## PtS$_{2}$ (0001) grown on Si (111)
r2SCAN+rVV10 with HSE06 band edges results
ΔE$_{v}$ (PtS$_{2}$ relative to Si): 0.177 eV
ΔE$_{c}$ (PtS$_{2}$ relative to Si): 0.261 eV

## trigonal KLaFe(CN)$_{6}$ in P$\bar{3}$1c
r²SCAN results
La NQCC (absolute value): 43.9 MHz
highest zero-field quadrupole resonance frequency of the La nuclei: 9.40 MHz
EFG V$_{zz}$ (Fe): -0.32 ×10²¹ V/m²
EFG asymmetry (Fe): 0.00
EFG V$_{zz}$ (C): -6.68 ×10²¹ V/m²
EFG asymmetry (C): 0.07

## tetragonal Al$_{2}$SiSe in I$\bar{4}$2d
HSE results
calculated minimum direct band gap: 1.97 eV

## Pd6GaAl2 in P42/mnm
r²SCAN results
enthalpy of formation: -0.7 eV per atom

## monoclinic Al(OH)$_{2}$Br·2H$_{2}$O in C2/c
r2SCAN and r2SCAN+rVV10 results
high-frequency dielectric constant: 2.44
ionic contribution to the dielectric constant: 2.47
refractive index n: 1.56
Δn: 0.058
below-bandgap Fresnel reflectance: 0.048
electronic part of the polarisability (α$_{el}$): 9.98 Å³ per formula unit

## GaAs
r²SCAN results
static k value: 14
observed: static permittivity = 12.9 (at 10 GHz)

## orthorhombic TaVNiB$_{2}$ in Imm2, (121) slab, no spin
r²SCAN results
specific surface energy: 3.5 J/m2

## cubic CuPt$_{4}$Se$_{8}$ in F$\bar{4}$3m
r²SCAN results
remark: metallic, and in good metals electrons carry most of the heat
K/G: 2.33
longitudinal speed of sound: 3.49 km s⁻¹
sound velocity v$_{T}$ (shear mode): 1.83 km s⁻¹
average elastic wave velocity v$_{m}$: 2.04 km s⁻¹
Θ$_{D}$: 217 K
κ$_{min}$: 0.51 W/(m K)

## PaSnN in P4/nmm
r²SCAN results
unscreened Drude plasma frequency ħω_p: 3.10 eV
minimum unscreened plasma energy over polarizations: 0.72 eV
lowest plasmon energy ħω_pl: 14.99 eV
solar absorptance α$_{s}$ (opaque): 47 %
fraction of daylight transmitted by a 10-nm-thick film: 20 %
spectral width of the indefinite-permittivity range: 0.18 eV

## tetragonal Ca$_{6}$AgIn in I4/mmm
r²SCAN results
mean atomic volume: 35 Å³/atom

## tetragonal Sc$_{2}$FeRh$_{4}$AlB$_{2}$ in P4/mmm
r²SCAN results
highest magnetic moment on any atom: 2.21 Bohr magnetons
J$_{s}$: 0.19 T
absolute spin polarisation at the Fermi level: 25 %
energy change from FM to the most stable non-FM ordering: 7 meV per magnetic atom

## C14 YOs2 in P63/mmc
rev-vdW-DF2 results
total magnetic moment per atom: 0.0 μB/atom

## monoclinic SrZrV$_{2}$O$_{8}$ in C2/m, holes
r2SCAN + SOC results
absolute Seebeck coefficient S(T = 300 K) at doping level N = 1e+18 cm⁻³: 633 μV/K
absolute Seebeck coefficient S(T = 300 K) at doping level N = 1e+19 cm⁻³: 435 μV/K
absolute Seebeck coefficient S(T = 300 K) at doping level N = 1e+20 cm⁻³: 242 μV/K
absolute Seebeck coefficient S(T = 300 K) at doping level N = 1e+21 cm⁻³: 92 μV/K

## monoclinic Ba$_{2}$HgAsSb in P2$_{1}$/m, (010) slab, 9.4 Å film
r2SCAN+SOC results
surface electron affinity χ: 2.8 eV

## skutterudite CeFe₄P₁₂
PBE+D3 results
enthalpy of formation: -0.8 eV per atom

## β-Ag$_{2}$HgI$_{4}$
r2SCAN+rVV10 and r2SCAN results
frequency of the most intense IR-active phonon: 98 1/cm
integrated molar absorption coefficient of the strongest IR band: 135 km/mol
total infrared absorption intensity: 340 km/mol
maximum polar-mode LO frequency ω$_{LO}$: 134 1/cm

## orthorhombic WMoRuIr in Pmmm
r²SCAN results
bulk modulus B: 329 GPa

## SrLa2Se2F4 in I4/mmm
GGA-PBEsol results
enthalpy of formation: -3.3 eV per atom

## triclinic CsGdCl$_{4}$ in P$\bar{1}$
HSE results
calculated minimum direct band gap: 5.91 eV

## orthorhombic Hf$_{2}$Rh$_{2}$Zn in Immm, on the lattice of Hf2Co2Zn
GGA-PBEsol results
near-Fermi-level density of states (DOS, window half-width ≈ 0.2 eV): 0.748 states/eV per atom

## tetragonal VFe$_{6}$Co in P4/mmm
r²SCAN results
unscreened Drude plasma frequency ħω_p: 4.61 eV
minimum unscreened plasma energy over polarizations: 4.40 eV
lowest plasmon energy ħω_pl: 7.07 eV
solar absorptance α$_{s}$ (opaque): 39 %
fraction of daylight transmitted by a 10-nm-thick film: 16 %
spectral width of the indefinite-permittivity range: 0.00 eV

## tetragonal Ca$_{2}$PdCu$_{3}$Sn$_{4}$ in P$\bar{4}$m2
r²SCAN results
electronic density of states N(E$_{F}$) with SO coupling: 0.42 per eV per atom

## nickelphosphide (Ni$_{3}$P)
OFR2 results
enthalpy of formation: -0.4 eV per atom
observed: formation enthalpy = -220 kJ/mol

## pyrite-type MgTe$_{2}$, (210) slab, outermost layer a half layer of Mg, subsurface Te
r2SCAN+rVV10 results
unoccupied surface-state depth (E$_{c}$ − E$_{ss}$): 0.13 eV
mean in-plane tensile surface stress: 0.4 N/m

## rhombohedral Y$_{2}$CoNi$_{3}$ in R$\bar{3}$m
r²SCAN results
D(E$_{F}$): 0.53 per eV per atom

## monoclinic Hf$_{2}$Zr$_{3}$C$_{2}$N$_{3}$ in Cm
SCAN+rVV10 results
near-Fermi-level density of states (DOS, window half-width ≈ 0.4 eV): 0.224 states/eV per atom

## Y2Zn7Ga in P-4m2
r²SCAN results
unscreened Drude plasma frequency ħω_p: 5.86 eV
minimum unscreened plasma energy over polarizations: 5.40 eV
lowest plasmon energy ħω_pl: 13.25 eV
plasmonic figure of merit −ε′/ε″ at 633 nm: 0.23
solar absorptance α$_{s}$ (opaque): 35 %
fraction of daylight transmitted by a 10-nm-thick film: 32 %

## Ni3Fe in P4/nmm, (100) surface, 6.1 Å film
r²SCAN results
near-Fermi-level density of states (DOS, window half-width ≈ 0.2 eV): 0.857 states/eV per atom
DOS spin polarization near E$_{F}$: -68.18 %
highest spin moment of any atom: 3.132 Bohr magnetons

## hexagonal LaNbSi$_{3}$ in P6$_{3}$/mmc
r²SCAN results
bulk resistivity times mean free path along the axis where the product is largest: 23.5 ×10⁻¹⁶ Ω m²

## tetragonal Ca$_{2}$NiSn$_{8}$ in P4/mmm
r²SCAN results
interband contribution to ε$_{2}$ at 3 eV: 11
interband contribution to ε$_{2}$ at 5 eV: 4.9

## orthorhombic Y$_{8}$Si$_{11}$ in Imm2
r²SCAN results
shear modulus G: 67.1 GPa
Young's modulus (Y): 162 GPa
Poisson's ratio (μ): 0.20
D$_{calc}$: 4.35 g/cm^3
bulk modulus B: 90.8 GPa
universal anisotropic index: 0.24

## monoclinic MnPd$_{4}$Bi in C2/m
r²SCAN results
Drude plasma frequency: 4.16 eV
rms Fermi velocity ⟨v_F²⟩^(1/2): 4.69 ×10⁵ m/s
resistivity–mean free path product (ρλ): 14.6 ×10⁻¹⁶ Ω m²
lowest Drude plasma frequency: 3.73 eV
ħω_p (max): 4.85 eV
product of bulk resistivity and mean free path (ρ$_{0λ}$) along the optimal axis: 11.2 ×10⁻¹⁶ Ω m²